CaNiPdP2 (space group I-4m2)
functional: HSE06 hybrid DFT
computed band gap: 0.00 eV

BBe₃Si₂Zr₃ (space group Fdd2)
functional: r2SCAN meta-GGA
total magnetic moment per atom: 0.00 μB/atom

Mg₂N₂Sr (space group P3̄m1), strontium vacancy defect
functional: r²SCAN with HSE06 band edges
remark: further charges may be stable
zero-phonon line for electron capture in charge state -1: 2.31 eV

AlAs₅Ga₂In₂ (space group Cm)
functional: PET-OMAD-S (machine-learned potential)
longitudinal sound speed in the polycrystalline material: 4.378 km/s
shear sound speed (polycrystalline): 2.403 km/s
Debye characteristic temperature from elastic data: 273.3 K

CoO₂₄P₆Ti₄ (space group R3̄), absolute temperature 300 K
functional: r²SCAN+U
lattice contribution to the thermal conductivity along a within one grain of size 100 nm: 2.2 W/m·K
b-axis lattice thermal conductivity of a single 100 nm grain: 2.2 W/m·K
intragranular κ_lat along the c axis (grain size 100 nm): 1.9 W/m·K

I4₁md niobium phosphide (001) with a R3̄m PtCoO₂(0001) overlayer
functional: r²SCAN+rVV10
smallest cross-interface atomic separation: 2.54 angstrom

FrH₅K₄ (space group C2/m)
functional: r²SCAN+rVV10
root-mean-square displacement of Fr along one axis at 0 K: 0.048 angstrom
root-mean-square displacement of K along one axis at 0 K: 0.070 angstrom
root-mean-square displacement of H along one axis at 0 K: 0.175 angstrom

CoCuPt (space group P4/nmm)
functional: r2SCAN meta-GGA
total magnetic moment per atom: 0.72 μB/atom

Ag₄In₈Sr (space group I4/mmm)
functional: r2SCAN meta-GGA
remark: metallic, and in good metals electrons carry most of the heat
κ_e (Wiedemann–Franz, 300 K): 31 W/m·K
bulk/shear modulus ratio: 3.21
longitudinal sound velocity: 3.20 km/s
transverse sound velocity: 1.50 km/s
average speed of sound: 1.69 km/s
Debye temperature: 177 K
amorphous limit of the lattice thermal conductivity: 0.43 W/m·K

AgO₂Y (space group P6₃/mmc), absolute temperature 300 K
functional: r2SCAN meta-GGA
lattice contribution to the thermal conductivity along a within one grain of size 100 nm: 8.3 W/m·K
b-axis lattice thermal conductivity of a single 100 nm grain: 8.3 W/m·K
intragranular κ_lat along the c axis (grain size 100 nm): 14 W/m·K

K₃NaNb₄O₁₂ (space group Im3̄m)
functional: HSE06+BSE
lowest direct exciton binding energy: 0.359 eV

CuMn₄ (space group I4/mmm)
functional: r2SCAN meta-GGA
crystal density: 6.74 g/cm3
energy relative to competing phases: 19 meV/atom
energy of cohesion: 3.41 eV/atom
DOS at the Fermi level: 0.54 per eV per atom